HSE06+SOC predicts that n-type conduction in Ba4Nb2O9 in P-3m1 has a highest power factor over relaxation time (300 K) of 33 ×10¹⁰ W/(m K² s), a highest power factor over relaxation time (600 K) of 62 ×10¹⁰ W/(m K² s) and a highest power factor over relaxation time (900 K) of 80 ×10¹⁰ W/(m K² s).
r²SCAN+SOC predicts that electrons in SrYAgTe2Se in Cmcm (remark: The undoped crystal's own electrons and holes change the coefficient by 10 μV/K or more up to 10¹⁸ per cm³ at 900 K, and the second set's often at heavier doping and lower temperature too. Those values hang on the gap, and on giving electrons and holes the same relaxation time. r2SCAN usually makes a gap too narrow. HSE06 gives these bands a gap of 1.37 eV) has a highest power factor over relaxation time (with a coefficient of at least 100 microvolt per K, 600 K) of 12 ×10¹⁰ W/(m K² s).